Q: What does r2SCAN+rVV10 shifted to the HSE06 gap give for Cs2CaGeBr6 (space group Fm-3m)?
A: The photon energy hν at the 10 per micron onset of direct absorption is 4.30 eV, the linear absorption coefficient (direct transitions, 589 nm) is 0.00 per μm and the ideal solar cell efficiency for a 0.5 μm thick absorber with direct absorption only is 0.0 %.

Q: What does r2SCAN+U shifted to the HSE06 gap give for Ra2CrTaO6 (space group Fm-3m)?
A: The photon energy hν at the 10 per micron onset of direct absorption is 5.32 eV, the linear absorption coefficient (direct transitions, 589 nm) is 0.00 per μm and the ideal solar cell efficiency for a 0.5 μm thick absorber with direct absorption only is 0.0 %.

Task: estimate the r2SCAN+U shifted to the HSE06 gap result for MnIn(BF4)2 (space group P-3m1).
Answer: photon energy hν at the 10 per micron onset of direct absorption 1.55 eV and ideal solar cell efficiency for a 0.5 μm thick absorber with direct absorption only 11.3 %

Q: What does r2SCAN+U shifted to the HSE06 gap give for Fe2PaWO8 (space group I-4m2)?
A: The photon energy hν at the 10 per micron onset of direct absorption is 3.01 eV.